Calculated properties

compound; symmetry; method; E_coh/V (AFQMC) [eV/Å³]
PbO (plumbous oxide); P4/nmm; derived from r²SCAN and from AFQMC on cohesion (with the RPA's size correction); 0.2024